DFT results

When barium iron titanium oxide (BaFe<sub>2</sub>TiO<sub>6</sub>) (R3m, #160) is calculated with r²SCAN+U (remark: the magnetic order is undecided), the magnetic moment per formula unit is 1.25 μB.
When gadolinium bismuth oxide (Gd<sub>2</sub>Bi<sub>4</sub>O<sub>9</sub>) (I4/m, #87) is calculated with r2SCAN (remark: the magnetic order is undecided), the magnetic moment per formula unit is 0.00 μB.
When Sr<sub>16</sub>Sc<sub>7</sub>CrW<sub>8</sub>O<sub>48</sub> (P-1, #2) is calculated with r²SCAN+U (remark: the magnetic order is undecided), the total magnetic moment is 5.00 μB/formula unit.
When MnB (manganese monoboride) (Cmcm, #63) is calculated with r²SCAN+rVV10, the total magnetic moment is 2.07 μB/formula unit.
We ran r2SCAN on LiRa<sub>2</sub>(BO<sub>3</sub>)F<sub>2</sub> (P-42<sub>1</sub>m, #113) and found that its magnetic moment per formula unit is 0.00 μB.
When osmium arsenide (OsAs<sub>4</sub>) (P2<sub>1</sub>/c, #14) is calculated with r²SCAN+rVV10, the total spin moment per formula unit is 0.00 μB.
We ran r2SCAN on intermetallic NiZnAl<sub>4</sub> (P4/mcc, #124) and found that its net moment is 0.00 μB/formula unit.
When CaB2C2 (Pbcn) is calculated with r2SCAN, the net magnetic moment is 0.00 μB/formula unit.
When V2O5 (P4/nmm) is calculated with r²SCAN+rVV10, the magnetic moment is 0.00 μB per formula unit.
When RbFe3(SeO4)2(OH)6 (R-3m) is calculated with r²SCAN+U, the total magnetic moment is 5.00 μB/formula unit.
When potassium sodium iron oxide (KNaFe<sub>2</sub>O<sub>4</sub>) (P2<sub>1</sub>, #4) is calculated with PBE, the magnetic moment is 0.00 μB per formula unit.
We ran r²SCAN+rVV10 on LaYS2I2 (P2/c) and found that its magnetic moment is 0.00 μB per formula unit.